## Sc2O in P-3m1
r2SCAN+rVV10 results
unit cell volume: 45.81 Å³
number of atoms in the cell: 3

## Zr₅WC₃ in P3m1
GGA-PBEsol results
unit cell volume (9 atoms): 143.2 Å³

## CdCo2O4 in Pmmn
PET-MAD-S 1.6 (machine-learned potential) results
unit cell volume: 295.7 Å³
number of formula units Z: 4

## Sn₂WO₅ in C2/m
HSE results
unit cell volume (Z = 4): 557.8 Å³

## ZrV₂WC₂ in Pmma
r²SCAN results
unit cell volume: 147.9 Å³
number of atoms in the cell: 12

## CoCuAl₅ in Cm
r²SCAN results
unit cell volume (14 atoms): 197.7 Å³
volume per atom: 14.12 Å³

## LuAu₂ in I4/mmm
vdW-DF3-opt2 results
unit cell volume (Z = 2): 118.4 Å³
volume per atom: 19.73 Å³

## Fe₆CoNi₂Pd₃ in C2/m
EAM (force field) results
unit cell volume: 300.3 Å³
number of atoms in the cell: 24

## MgSO4 in F-43m
PET-OMAD-S (machine-learned potential) results
unit cell volume (Z = 4): 480.1 Å³

## GdPdSn₂ in P4/nmm
r²SCAN results
unit cell volume: 188.1 Å³
number of formula units Z: 2

## Rb₂NaAl₃F₁₂ in R3̄m
r²SCAN results
unit cell volume (hexagonal axes, 54 atoms): 748.4 Å³
volume per atom: 13.86 Å³

## PbFCl-type LaOCl
PBE+D3 results
unit cell volume (Z = 2): 115.7 Å³
volume per atom: 19.29 Å³

## LuRu2Si2 in I4/mmm
r²SCAN results
unit cell volume: 162.0 Å³
number of atoms in the cell: 10

## Y₆UO₁₂ in R3̄
r²SCAN results
unit cell volume (hexagonal axes, Z = 3): 802.6 Å³
volume per atom: 14.08 Å³

## Li2PdTe2 in P-3m1
r2SCAN+rVV10 results
unit cell volume (Z = 1): 108.9 Å³

## Tl₂TiCl₂Br₄ in C2/m
GGA-PBEsol results
unit cell volume (Z = 2): 502.7 Å³